Computed values

Q: What does r2SCAN+rVV10 give for tetragonal Yb2ScInO in P4/mmm, No. 123?
A: The cell volume (Z = 1) is 99.50 Å³ and the volume per atom is 19.90 Å³.

Task: estimate the r2SCAN result for monoclinic BaCaRu3O10 in Cm, No. 8 (remark: doubtful).
Answer: unit cell volume (Z = 2) 403.1 Å³

Q: What does PBE give for tetragonal SiCO4 in P4/nbm, No. 125?
A: The cell volume V is 83.24 Å³ and the number of formula units Z is 2.

Task: estimate the r2SCAN result for KAu3Se2 in C2/m.
Answer: unit cell volume (Z = 4) 682.3 Å³

Q: What does r2SCAN give for Heusler FeCo2In in Fm-3m, No. 225?
A: The cell volume V (Z = 4) is 209.8 Å³.

Q: What does r2SCAN+D4 give for Ba3ZnSb2O9 in P63/mmc?
A: The cell volume V (Z = 2) is 428.1 Å³.

Task: estimate the r2SCAN result for tetragonal Nb3Rh2Pt in P4/mmm, No. 123.
Answer: unit cell volume (Z = 1) 94.81 Å³

Task: estimate the PET-OMat-S (machine-learned potential) result for B2NP in P3m1.
Answer: unit cell volume (Z = 1) 35.22 Å³

Task: estimate the PBEsol result for orthorhombic CaOsN3 in Cmcm, No. 63.
Answer: volume of the unit cell 267.7 Å³ and number of atoms in the cell 20

Task: estimate the r2SCAN+rVV10 result for Ca2BiAs2 in P4/mbm.
Answer: unit cell volume 253.6 Å³, number of atoms in the cell 10 and volume per atom 25.36 Å³

Task: estimate the PBEsol result for tetragonal Nb4Al3 in I4/mmm, No. 139.
Answer: volume of the conventional unit cell (14 atoms) 238.6 Å³

Task: estimate the r2SCAN result for TiTaO4 in Pnc2.
Answer: cell volume 135.2 Å³, number of atoms in the cell 12 and volume per atom 11.27 Å³

Task: estimate the PBEsol result for trigonal Cd2SrO3 in P-3m1, No. 164.
Answer: cell volume V 84.83 Å³ and number of atoms in the cell 6

Task: estimate the r2SCAN+rVV10 result for monoclinic Tl2Pu2TeSe6 in C2/m, No. 12.
Answer: unit cell volume 685.7 Å³ and number of atoms in the cell 22

Q: What does PBEsol give for orthorhombic CoNiP4 in P2_12_12, No. 18?
A: The unit cell volume is 157.3 Å³, the number of formula units Z is 2 and the volume per atom is 13.11 Å³.

Task: estimate the rev-vdW-DF2 result for TaBO4 in I41/amd.
Answer: unit-cell volume (Z = 4) 214.8 Å³